formula	symmetry	functional	remark	result
In$_3$ScMg$_2$	Cmmm	PBEsol	-	unit cell volume (Z = 2) 259.4 Å³
GeSi$_3$C$_3$Sn	P3m1	GFN1-xTB (tight binding)	-	unit cell volume (Z = 2) 224.9 Å³
Au2InBi2Sb	P-4m2	r²SCAN	-	volume of the conventional unit cell (Z = 1) 162.7 Å³
CdLa$_2$GeO$_6$	P4/mmm	MACE-MPA-0 (machine-learned potential)	-	cell volume V 134.1 Å³; number of atoms in the cell 10
Ni$_3$SO$_6$	R3	r²SCAN	not the ground state	cell volume (hexagonal axes) 272.3 Å³; number of formula units Z 3; volume per atom 9.076 Å³
FeB-type NiY	Pnma	CHGNet 0.3.0 (machine-learned potential)	-	unit cell volume (Z = 4) 161.5 Å³; volume per atom 20.18 Å³
La3Cu5	Pnma	r²SCAN	-	cell volume 676.8 Å³; number of atoms in the cell 32; volume per atom 21.15 Å³
Ge$_2$ScBiSeTe$_4$	Cm	PET-OMat-S (machine-learned potential)	-	cell volume V (18 atoms) 558.6 Å³; volume per atom 31.03 Å³